compound	symmetry	functional	result
Nb3Fe8Zn	P3m1, #156	DFT (r2SCAN)	resistivity × mean free path (ρλ) 30.5 10⁻¹⁶ Ω m²; resistivity × electron MFP, best axis 29.1 10⁻¹⁶ Ω m²; ρλ along the worst axis 33.8 10⁻¹⁶ Ω m²; charge-current spin polarization Pj (majority spin positive) 0.00 %
Y2AsO	Pmmn	DFT (r2SCAN)	resistivity × mean free path (ρλ) 36.4 10⁻¹⁶ Ω m²; resistivity × electron MFP, best axis 16.8 10⁻¹⁶ Ω m²; charge-current spin polarization Pj (majority spin positive) 0.00 %